Simulation summary

- EuHg<sub>3</sub> [P6<sub>3</sub>/mmc, no. 194]: r2SCAN+U T<sub>N</sub> 43 K, mean-field ordering temperature 56 K, energy span of the magnon dispersion 5.6 meV
- zinc thioaluminate (ZnAl<sub>2</sub>S<sub>4</sub>) [Fd-3m, no. 227], Al self-interstitial, optimal growth conditions for forming the defect: r2SCAN with HSE06 band edges ΔE<sub>f</sub>(q = +3) with the Fermi energy at the VBM -2.90 eV, ΔE<sub>f</sub>(q = +1) with the Fermi energy at the VBM 1.50 eV, ΔE<sub>f</sub>(q = 0) with the Fermi energy at the VBM 4.20 eV, ΔE<sub>f</sub>(q = -1) with the Fermi energy at the VBM 7.26 eV
- VOs (111) surface [Pm-3m, no. 221], half a layer of Os termination above V: r2SCAN magnetization integrated within the sphere around each topmost V atom 1.04 Bohr magnetons
- BaSr<sub>2</sub>MgSi<sub>2</sub>O<sub>8</sub> [P-3m1, no. 164]: r2SCAN density 4.71 g/cm^3, E<sub>hull</sub> (compound itself excluded from the hull) -16 meV/atom, E<sub>coh</sub> 6.08 eV atom⁻¹
- La<sub>2</sub>Au<sub>4</sub>Zn<sub>3</sub>Sn [P-4m2, no. 115]: r2SCAN d<sub>NN</sub>(Au–Zn) 2.51 Å, d<sub>NN</sub>(Au–Sn) 2.72 Å, d<sub>NN</sub>(La–Au) 3.40 Å
- Au4InGe [C2/m]: r2SCAN Fermi-level density of states 0.28 per eV per atom
- amorphous Hf66Si25Al9 oxide: r2SCAN+rVV10 (remark: a learned potential made the glass) κ<sub>min</sub> (Cahill-Pohl, 300 K) 0.92 W/mK, high-temperature limit of the Cahill-Pohl minimum thermal conductivity 1.0 W/mK, longitudinal acoustic (LA) sound velocity v<sub>LA</sub> 4.82 km s⁻¹, shear-wave velocity V<sub>S</sub> 2.51 km s⁻¹
- MgHgS<sub>2</sub> [Pna2<sub>1</sub>, no. 33]: r2SCAN Fröhlich polaron constant α of conduction electrons 1.05, electron polaron binding energy 30 meV, electron effective mass including polaronic renormalisation 0.26 m0, hole polaron coupling constant (Froehlich alpha) 2.47, E<sub>b</sub> (hole polaron) 71 meV, hole polaron effective mass 2.3 m0
- Cd<sub>2</sub>GeTe<sub>4</sub> [I-4, no. 82]: HSE06 calculated electronic band gap 1.29 eV
- Sr<sub>4</sub>PbSe<sub>5</sub> [I4/m, no. 87]: r2SCAN+rVV10 E above hull 4 meV/atom, E<sub>coh</sub> 4.48 eV atom⁻¹, density 5.24 g/cm^3, formation energy per atom including spin-orbit coupling -2.017 eV atom⁻¹
- La<sub>15</sub>GdO<sub>24</sub> (21-1) surface [C2, no. 5], 3 O termination above 3 O and 6 O, from the bulk band edges: r2SCAN VBM depth below vacuum 5.33 eV
- monoclinic Ba4ErRu3O12 [No. 8]: HSE06 (remark: 4f levels left out) calculated electronic band gap 1.61 eV